With DFT-r2SCAN, we obtain for Zn2P3Cl (C2/c) a hole effective mass mh* at 3° from [001] of 0.40 mₑ, a mh* along b of 0.75 mₑ and a hole effective mass at 3° from the normal to the bc plane of 0.87 mₑ.
With DFT-r2SCAN, we obtain for Bi2BrF5 (Immm) a mh* along b of 4.7 mₑ, a hole effective mass along the c axis of 8.2 mₑ and a hole effective mass along the a axis of 9.6 mₑ.
Calculations on C7H9NO2 (P-1) with r2SCAN+rVV10 yield a mh* (20° from b) of 3.2 mₑ, an effective mass of holes in a direction inclined at 22° to [10−1] of 8.3 mₑ and an effective mass of holes in a direction inclined at 5° to [101] of 9.4 mₑ.
Calculations on Tl3Pr2TbS6 (C2/m) with r2SCAN+rVV10 yield an out-of-plane hole effective mass (⊥ ab) of 0.22 mₑ, a hole effective mass along the a axis of 0.51 mₑ and a mh* along b of 0.51 mₑ.